Computed values

Q: What does PET-MAD (a learned potential that was trained on r2SCAN), at its own relaxed structure and not DFT's give for karrooite (magnesium dititanate)?
A: The unit cell volume is 364.2 Å³ and the number of atoms in the cell is 32.

Task: estimate the r2SCAN+U result for Ni₂F₅ [C2/m, monoclinic].
Answer: unit cell volume (Z = 2) 159.3 Å³ and volume per atom 11.38 Å³

Q: What does r2SCAN+rVV10 give for Cs3PbGe2Br9 [P-3m1]?
A: The volume of the conventional unit cell (15 atoms) is 531.6 Å³.

Task: estimate the DFT-r2SCAN result for Ti₂FeNaO₆ [Amm2, orthorhombic].
Answer: unit cell volume 488.0 Å³ and number of atoms in the cell 40

Task: estimate the DFT-PBEsol result for ZrSiO₄ (zirconium orthosilicate) [P4̄2₁m, tetragonal].
Answer: unit cell volume 122.0 Å³, number of formula units Z 2 and volume per atom 10.17 Å³

Q: What does DFT-PBE give for Bi₂NbTa [Imm2, orthorhombic]?
A: The volume of the conventional unit cell is 185.7 Å³, the number of formula units Z is 2 and the volume per atom is 23.21 Å³.

Task: estimate the r2SCAN+rVV10 result for Tl₂SeCl₆ [Fm3̄m, cubic].
Answer: volume of the conventional unit cell 935.3 Å³ and number of atoms in the cell 36

Q: What does DFT-r2SCAN give for Sc₁₇KSe₂₅ [P1, triclinic]?
A: The conventional cell volume (Z = 1) is 1026 Å³.